First-principles data

## CuHf2O5 (P-1)
DFT-r2SCAN results
total magnetic moment per atom: 0.00 Bohr magnetons per atom

## LiCuCdGeS4 (Pc, no. 7)
DFT-r2SCAN results
total magnetic moment per atom: 0.00 Bohr magnetons per atom

## C28H32Cl2MnN8O2 (P-1, no. 2)
r2SCAN+rVV10 results
total magnetic moment per atom: 0.07 Bohr magnetons per atom

## CsTl4Al5Ge5O20 (P-4)
DFT-HSE06 results
total magnetic moment per atom: 0.00 Bohr magnetons per atom